DFT results

1. H4O10USe2 in No. 14: r2SCAN+rVV10 hole density of states mass 8.0 m_e, effective density of valence states at 300 K 5.7e+20 per cm³, distance to the next valence band 0.00 eV
2. FeGeOSe in No. 29: r2SCAN+rVV10 hole density of states mass 2.9 m_e, effective density of valence states at 300 K 1.3e+20 per cm³, distance to the next valence band of its spin 0.00 eV